## NdYSc2O6 [Pm]
r2SCAN results
volume of the unit cell (Z = 3): 387.6 Å³
volume per atom: 12.92 Å³

## CuFeHf$_{2}$ [Fm$\bar{3}$m, #225]
PET-OMat-S (machine-learned potential) results
volume of the unit cell: 257.8 Å³
number of atoms in the cell: 16

## Au$_{3}$CuCs$_{4}$Ge$_{4}$S$_{16}$ [Cmmm, #65]
r2SCAN results
volume of the unit cell (56 atoms): 1910 Å³

## InPd [Pm$\bar{3}$m, #221]
PBEsol results
volume of the unit cell: 34.11 Å³
number of atoms in the cell: 2

## Cu3SiO5 [Cmc21]
r2SCAN results
volume of the unit cell (Z = 4): 430.9 Å³

## InSc$_{3}$N$_{4}$ [C2/c, #15]
r2SCAN results
volume of the unit cell (32 atoms): 376.8 Å³

## D019 InTi$_{3}$ [P6$_{3}$/mmc, #194]
PBEsol results
volume of the unit cell: 139.7 Å³
number of atoms in the cell: 8

## Al$_{2}$NiO [I$\bar{4}$m2, #119]
r2SCAN results
volume of the unit cell: 378.9 Å³
number of formula units Z: 8

## Nb$_{2}$C [Pnma, #62]
PET-OMAD-S (machine-learned potential) results
volume of the unit cell (12 atoms): 165.3 Å³

## SnAgDy [P6$_{3}$mc, #186]
PBEsol results
volume of the unit cell: 136.7 Å³
number of formula units Z: 2

## Ga$_{2}$BaAs$_{2}$ [P2/m, #10]
r2SCANh results
volume of the unit cell (20 atoms): 517.6 Å³

## cubic Rb$_{2}$Se
PET-OMat-S (machine-learned potential) results
volume of the unit cell: 536.6 Å³
number of atoms in the cell: 12
volume per atom: 44.71 Å³

## PtK$_{2}$O$_{2}$ [Immm, #71]
r2SCAN results
volume of the unit cell: 171.7 Å³
number of atoms in the cell: 10

## In3GaPSb2As [Pmm2]
PBE+D3 results
volume of the unit cell: 242.3 Å³
number of formula units Z: 1
volume per atom: 30.29 Å³

## Nb$_{2}$TiN$_{3}$ [Cmcm, #63]
r2SCAN results
volume of the unit cell (24 atoms): 246.8 Å³
volume per atom: 10.29 Å³

## HfTaF6 [Fm-3m]
PET-OMat-S (machine-learned potential) results
volume of the unit cell: 593.6 Å³
number of atoms in the cell: 32
volume per atom: 18.55 Å³